| Crystal | Space group | System | Method | Remark | Result |
|---|---|---|---|---|---|
| TeO2 | C2/c | O vacancy | r²SCAN+rVV10 with HSE06 band edges | - | (2+/0) level relative to the valence band maximum 1.48 eV; (2+/0) level's depth below the conduction band minimum 2.29 eV; (0/2-) level relative to the valence band maximum 3.01 eV; (0/2-) level's depth below the conduction band minimum 0.76 eV |
| In2TiO5 | Pnma | interstitial O | HSE | - | (2+/+) level relative to the valence band maximum 0.80 eV; (2+/+) level's depth below the conduction band minimum 2.89 eV; (+/0) level relative to the valence band maximum 1.45 eV; (+/0) level's depth below the conduction band minimum 2.24 eV; (0/2-) level relative to the valence band maximum 2.48 eV; (0/2-) level's depth below the conduction band minimum 1.22 eV |
| hafnium(IV) oxide | Pca2$_{1}$ | pair made of Hf-site Ta and Hf-site Al | r²SCAN | some electrons of Al_Hf–Ta_Hf(-3) may be the host's own | (2-/3-) level relative to the valence band maximum 4.52 eV |
| α-quartz SiO2 | P3221 | Hf on Si's site next to Zr on Si's site | r²SCAN | - | (+/0) level relative to the valence band maximum -0.07 eV; (0/-) level relative to the valence band maximum 6.07 eV |
| Sc$_{11}$Nb$_{3}$O$_{24}$ | P1 | Sc-site Mg, site 1a at 0.3 0.64 0.83 | HSE | - | (+/-) level relative to the valence band maximum 0.94 eV; (+/-) level's depth below the conduction band minimum 3.58 eV |
| Li5La5Si4N12 | P-4b2 | Mg on Li's site, site 2c at 0 0.5 0 | r²SCAN with HSE06 band edges | further charges may be stable | (+/0) level relative to the valence band maximum 3.48 eV; (+/0) level's depth below the conduction band minimum 0.06 eV |
| Mg$_{2}$Ti$_{3}$O$_{8}$ | P6$_{3}$mc | native O interstitial | r²SCAN with HSE06 band edges | further charges may be stable | (0/2-) level relative to the valence band maximum 2.63 eV; (0/2-) level's depth below the conduction band minimum 1.76 eV |
| RbAgSe4 | P212121 | Cl on Se's site, site 4a at 0.19 0.86 0.1 | r²SCAN+rVV10 with HSE06 band edges | - | (+/0) level relative to the valence band maximum 0.62 eV; (+/0) level's depth below the conduction band minimum 1.33 eV; (0/-) level relative to the valence band maximum 0.94 eV; (0/-) level's depth below the conduction band minimum 1.01 eV |
| K2Ca6Si4O15 | P2/c | interstitial Si | HSE | - | (2-/4-) level relative to the valence band maximum 6.46 eV; (2-/4-) level's depth below the conduction band minimum 0.20 eV |
| wurtzite boron monophosphide | P6$_{3}$mc | B-site Be | r²SCAN with HSE06 band edges | - | (0/-) level relative to the valence band maximum 0.08 eV; (0/-) level's depth below the conduction band minimum 1.63 eV |
| ordered ZnSe$_{0.875}$S$_{0.125}$ | F$\bar{4}$3m | Se-site N, site 4a at 0 0 0 | HSE | - | (0/-) level relative to the valence band maximum 0.12 eV; (0/-) level's depth below the conduction band minimum 2.35 eV |
| La$_{6}$WO$_{12}$ | R$\bar{3}$ | La vacancy | r²SCAN with HSE06 band edges | - | (3+/2+) level relative to the valence band maximum 0.77 eV; (3+/2+) level's depth below the conduction band minimum 3.80 eV; (2+/0) level relative to the valence band maximum 1.31 eV; (2+/0) level's depth below the conduction band minimum 3.25 eV; (2-/3-) level relative to the valence band maximum 2.04 eV; (2-/3-) level's depth below the conduction band minimum 2.53 eV |
| aluminum orthoarsenate | P3$_{1}$21 | O-site Cl, site 6c at 0.12 0.71 0.79 | r²SCAN with HSE06 band edges | - | (+/-) level relative to the valence band maximum 4.20 eV; (+/-) level's depth below the conduction band minimum 2.09 eV |
| β-GaS | P63/mmc | Ga vacancy | HSE | further charges may be stable | (0/-) level relative to the valence band maximum 0.24 eV; (0/-) level's depth below the conduction band minimum 2.10 eV |
| BaZrN$_{2}$ | P4/nmm | Zr vacancy | HSE | further charges may be stable | (2+/+) level relative to the valence band maximum 0.89 eV; (2+/+) level's depth below the conduction band minimum 1.18 eV; (+/0) level relative to the valence band maximum 1.16 eV; (+/0) level's depth below the conduction band minimum 0.91 eV; (0/3-) level relative to the valence band maximum 1.20 eV; (0/3-) level's depth below the conduction band minimum 0.87 eV |
| 6H-perovskite Ba$_{3}$MgSb$_{2}$O$_{9}$ | - | Sb-site W | r²SCAN with HSE06 band edges | - | (0/-) level relative to the valence band maximum 4.42 eV |